{"formula": "CaSe₃Sn₂", "sg": "Immm", "xc": "PBEsol", "cell volume V (Z = 2) [Å³]": 316.1}
{"formula": "Fe₄GeSi₃", "sg": "Im3̄m", "xc": "SCAN", "conventional cell volume [Å³]": 167.0, "number of formula units Z": 2}
{"formula": "AlGaInP₃", "sg": "P3m1", "xc": "PBE", "cell volume V (Z = 1) [Å³]": 135.8, "volume per atom [Å³]": 22.64}
{"formula": "HfSi₆TaTi", "sg": "P2", "xc": "MACE-MPA-0 (machine-learned potential)", "unit-cell volume (Z = 1) [Å³]": 133.8}
{"formula": "AuBa₂", "sg": "I4/mcm", "xc": "r²SCAN", "unit cell volume [Å³]": 493.0, "number of atoms in the cell": 12, "volume per atom [Å³]": 41.09}
{"formula": "CuS", "sg": "P6₃mc", "xc": "MACE-MPA-0 (machine-learned potential)", "unit cell volume (Z = 8) [Å³]": 288.5}
{"formula": "Br₂INa", "sg": "P6₃/mmc", "xc": "HISS", "conventional cell volume [Å³]": 302.7, "number of formula units Z": 2, "volume per atom [Å³]": 37.84}
{"formula": "LiPd3H2", "sg": "Cmmm", "xc": "r²SCAN", "cell volume V (Z = 2) [Å³]": 127.6, "volume per atom [Å³]": 10.63}
{"formula": "BiCu₃Se₄", "sg": "Pmm2", "xc": "PET-OMAD-S (machine-learned potential)", "cell volume (Z = 1) [Å³]": 182.2}
{"formula": "RuSi₂Y₂", "sg": "P4/mbm", "xc": "r²SCAN+rVV10", "conventional cell volume [Å³]": 190.1, "number of atoms in the cell": 10}
{"formula": "F₆LiSb", "sg": "R3̄", "xc": "PBE", "volume of the conventional unit cell (hexagonal axes, Z = 3) [Å³]": 369.4}
{"formula": "anti-bixbyite Mg₃N₂", "xc": "r²SCAN", "conventional cell volume [Å³]": 980.0, "number of formula units Z": 16}
{"formula": "Mg2PdSn", "sg": "P4/mmm", "xc": "r²SCAN", "cell volume V [Å³]": 77.60, "number of atoms in the cell": 4}
{"formula": "ordered GdAs₀.₂Sb₀.₈", "sg": "I4/mmm", "xc": "PBEsol", "volume of the conventional unit cell [Å³]": 568.5, "number of atoms in the cell": 20, "volume per atom [Å³]": 28.43}
{"formula": "NbRh₂Sn", "sg": "I4/mmm", "xc": "r²SCAN", "unit cell volume (8 atoms) [Å³]": 129.0, "volume per atom [Å³]": 16.13}
{"formula": "HfSe₄Ta", "sg": "P2/m", "xc": "rev-vdW-DF2", "cell volume V [Å³]": 140.2, "number of formula units Z": 1}
{"formula": "AgCu₂Zn₃", "sg": "P4/mmm", "xc": "WC", "volume of the conventional unit cell (6 atoms) [Å³]": 79.50}
{"formula": "Ir₃LaSi₂", "sg": "P6/mmm", "xc": "vdW-DF", "volume of the unit cell (Z = 1) [Å³]": 106.6}
{"formula": "P₂S₆Sn", "sg": "R3", "xc": "PBE+D3(BJ)", "conventional cell volume (hexagonal axes, Z = 3) [Å³]": 594.5}
{"formula": "CTi₃", "sg": "Cmcm", "xc": "PBEsol", "cell volume (16 atoms) [Å³]": 207.9}
{"formula": "ordered Ba₀.₅Sr₀.₅AuIn", "sg": "P3̄m1", "xc": "r²SCAN", "cell volume V (6 atoms) [Å³]": 175.2}
{"formula": "CaN₄P₂", "sg": "Cc", "xc": "PET-OMat-S (machine-learned potential)", "unit cell volume [Å³]": 334.9, "number of formula units Z": 4}
{"formula": "B₄NbZr", "sg": "Immm", "xc": "r²SCAN", "unit cell volume [Å³]": 116.8, "number of formula units Z": 2, "volume per atom [Å³]": 9.730}
{"formula": "CNTaZr", "sg": "R3m", "xc": "SevenNet-0 (machine-learned potential)", "cell volume V (hexagonal axes) [Å³]": 142.0, "number of atoms in the cell": 12}